BaNiSe2O8 [R-3] by r2SCAN+U => calculated Eg 3.94 eV